{"formula": "NaLaYb2O4", "sg": "I4/mmm, no. 139", "xc": "r2SCAN+rVV10", "ρ [g/cm^3]": 8.31, "E_compound − E_competing phases [meV/atom]": 98, "atomization energy per atom [eV atom⁻¹]": 5.71}
{"formula": "Mg2GeO4", "sg": "Fd-3m, no. 227", "case": "+1.5% equibiaxial strain in (001)", "xc": "PET-MAD-S 1.6 (machine-learned potential)", "total energy per atom referenced to zero strain [meV/atom]": 4.216, "direction-averaged in-plane stress σip (positive for tension) [GPa]": 4.361}
{"formula": "ZrPtGe", "sg": "F-43m", "xc": "LDA", "softest optical mode frequency at q = 0 (negative if unstable) [cm⁻¹]": 181.1}
{"formula": "Zr2Se3S", "sg": "R-3m, no. 166", "case": "gap: G0W0, wavelength: 1550, thickness: 500", "xc": "r2SCAN with independent particles and G0W0's gap, at long wavelengths", "index of refraction n(λ → ∞) at the independent-particle level": 3.05, "long-wavelength birefringence in the independent-particle approximation": 0.093}
{"formula": "Ac2AsO4(N3)", "sg": "P-1, no. 2", "xc": "r2SCAN+rVV10", "V/N [Å^3/atom]": 18.5}
{"formula": "LiNiSb", "sg": "R-3m, no. 166", "xc": "r2SCAN, for the best-conducting or the mean polarisation", "energy of the first plasmon for the polarisation of highest conductivity or averaged over polarisations [eV]": 15.10}
{"formula": "Cs2AgVTe4", "sg": "Fddd", "xc": "GGA-PBE", "ρ [g/cm^3]": 4.68, "E_compound − E_competing phases [meV/atom]": -43, "atomization energy per atom [eV atom⁻¹]": 3.00}
{"formula": "NaTbO2", "sg": "I4_1/amd, no. 141", "xc": "HSE", "remark": "4f moments left out", "magnetic moment per atom [μB per atom]": 0.00}
{"formula": "Sc2InAl", "sg": "Fm-3m, no. 225", "xc": "a learned potential, quasi-harmonic to first order, on a structure that the potential relaxed and DFT didn't", "average linear thermal expansion coefficient at room temperature (machine-learning potential) [ppm/K]": 14.9, "average coefficient of linear thermal expansion between 300 and 1000 K from a machine-learned interatomic potential [ppm/K]": 15.6, "Grüneisen parameter γ at room temperature (MLIP)": 1.77, "constant-volume temperature derivative of pressure at room temperature from a machine-learned force field [MPa/K]": 3.32, "αa(300 K) from a machine-learned interatomic potential [ppm/K]": 14.9, "linear thermal expansion coefficient along the b axis at room temperature from a machine-learned potential [ppm/K]": 14.9}
{"formula": "NaHSeO4", "sg": "P21/c", "case": "on the lattice of NaHSO4", "xc": "GGA-PBE", "remark": "doubtful", "reciprocal of the direction-averaged inverse hole effective mass [m_0]": 5.952}
{"formula": "alpha-Sn", "sg": "Fd-3m", "case": "+1.5% biaxial strain in the (001) plane", "xc": "GGA-PBE", "mean density of states in a window of roughly ±0.2 eV centred on EF [states/eV per atom]": 0.106, "total energy per atom referenced to zero strain [meV/atom]": 2.679, "direction-averaged in-plane stress σip (positive for tension) [GPa]": 0.759}
{"formula": "Pb4S2TeSe", "sg": "Fmm2, no. 42", "xc": "HSE", "calculated electronic band gap [eV]": 0.97}